Simulation summary

According to r²SCAN, zinc chromate(VI) (P2/c) has a Cr-site bond length averaged over the 6 nearest neighbours of 1.849 Å.